Computed values

compound, symmetry, system, functional, remark, result
Ga4GeSb2Te, I-42m, -, MACE-MPA-0 (machine-learned potential), -, bulk modulus B 48 GPa
SnSc4S2, Cmcm, -, DFT-r2SCAN, -, average interband ε₂ between 800 and 2500 nm 27
Ag2ScY, P4/mmm, -, DFT-r2SCAN, -, "intraband plasma frequency 4.59 eV; √⟨v_F²⟩ 5.20 ×10⁵ m/s; λ × ρ0 12.7 ×10⁻¹⁶ Ω m²; ħω_p,min 3.89 eV; plasma frequency along the direction where it is highest 4.90 eV; best-axis ρλ 11.5 ×10⁻¹⁶ Ω m²"
Au2Rb4O, I4/mmm, -, r²SCAN shifted to the HSE06 gap, -, refractive index for 589 nm light polarised normal to the c axis 1.99; refractive index nc at 589 nm 2.48
Sr7SnB6O18, R-3, -, DFT-r2SCAN, without LO-TO splitting, top zone-centre optical mode 1351 1/cm
R-3c Al2O3(0001) grown on R-3m Ba3V2O8(0001), -, -, r²SCAN+rVV10, -, W_sep 1.56 J/m^2; shortest interfacial contact distance 1.83 Å; interface dipole 2.69 eV
ordered Mg0.5Hg0.5S, Pmc21, -, r²SCAN shifted to the HSE06 gap, -, refractive index for 589 nm light polarised parallel to the a-axis 2.58; refractive index at 589 nm for light polarized along b 2.51; refractive index nc at 589 nm 2.53
Fe53Co31B16 glass, -, -, DFT-r2SCAN, a learned potential made the glass, density ρ 7.78 g cm⁻³
Hf2MgO5, Cmcm, "(001) surface, 5.2 Å slab", HSE06@PBE, -, surface electron affinity (EA) 1.86 eV
PtSm2BaO5, P4/mbm, "(100) surface, Sm-terminated, with 2 O beneath", DFT-r2SCAN, -, outward relaxation of surface Sm atoms relative to the slab center -0.24 Å
Ti3Si4C7, R3m, biaxially strained by +0.8% in the (0001) plane, TPSS, -, "theoretical direct gap Eg,dir 1.216 eV"
ordered PbCdSe0.5Te0.75S0.75, Pm, -, DFT-PBEsol, "doubtful: the cells may differ in a second way, such as a distortion that only some of them made, so their differences needn't come from the stated change", mean atomic volume 28.1 Å³/atom
film of Fm-3m Ir(110) on Pa-3 RuTe2(110), -, -, r²SCAN+rVV10 with HSE06 band edges, this method failed a lab check: a barrier's change between two metals on one substrate, Ec − EF at the interface -0.181 eV; EF − Ev at the interface 0.882 eV
RhNiSr2O5, Cc, -, r²SCAN+U, -, mean Bader charge on strontium atoms 1.59 e; mean Bader charge on nickel atoms 1.27 e; mean Bader charge on rhodium atoms 1.45 e; mean Bader charge on oxygen atoms -1.18 e
kesterite ZnAg2SiSe4, -, "P atom occupying a Si lattice site, optimal growth conditions for forming the defect", r²SCAN with HSE06 band edges, -, formation energy ΔEf with the Fermi level at the center of the bandgap 0.81 eV
AuBGeO4, I-4, -, DFT-PBEsol, -, bulk modulus B 135 GPa
Ti2Zn2SrO7, Imm2, at T = 600 K, DFT-r2SCAN, -, third- to second-order force ratio F3/F2 in percent at classical thermal displacements 23; percentage share of four-phonon interactions in the scattering of heat-conducting phonons 16; tunnelling contribution as a percentage of thermal conductivity 26
Ta2AcRbO7, P4/mmm, -, DFT-r2SCAN, -, formation energy from the elements -3.22 eV atom⁻¹
"TiO2–Ga2O3–GeO2–SiO2 glass (35.1 mol% TiO2, 17 mol% Ga2O3, 24.6 mol% GeO2, 23.4 mol% SiO2)", -, -, r²SCAN+rVV10, a learned potential made the glass, site-averaged Ga Born charge 3.03 e; site-averaged Ge Born charge 3.57 e; site-averaged O Born charge -1.96 e; site-averaged Si Born charge 3.55 e; site-averaged Ti Born charge 4.30 e
Mn2Zr3S8, C2/m, -, DFT-r2SCAN, -, elastic tensor component C44 33.7 GPa; elastic tensor component C55 27.5 GPa; elastic tensor component C66 15.9 GPa; elastic tensor component C15 18.4 GPa; elastic tensor component C25 1.8 GPa; elastic tensor component C35 11.6 GPa
Sc2Ca2Si2O, I4/mmm, holes, r²SCAN + SOC, "The undoped crystal's own electrons and holes change the coefficient by 10 μV/K or more up to 10²⁰ per cm³ at 300 K, up to 10²⁰ at 600 K and up to 10²¹ at 900 K, and the second set's often at heavier doping and lower temperature too. Those values, of which some even have their sign reversed, hang on the overlap, and on giving electrons and holes the same relaxation time. r2SCAN can close a real gap", maximum power factor divided by relaxation time at room temperature 2.1 ×10¹⁰ W/(m K² s); maximum power factor divided by relaxation time at 600 K 6.3 ×10¹⁰ W/(m K² s); maximum power factor divided by relaxation time at 900 K 12 ×10¹⁰ W/(m K² s)
AlCoMg30O32, P4/mmm, -, r²SCAN+U, -, mean Bader charge on magnesium atoms 1.74 e; mean Bader charge on cobalt atoms 0.69 e; mean Bader charge on aluminum atoms 2.58 e; mean Bader charge on oxygen atoms -1.74 e
Mo4ErRb5O16, P2/c, -, DFT-r2SCAN, -, ΔE(VB1–VB2) 0.00 eV
Cr4InCuS8, R3m, -, r²SCAN + SOC, -, magnetic polarization J (spin only) 0.54 T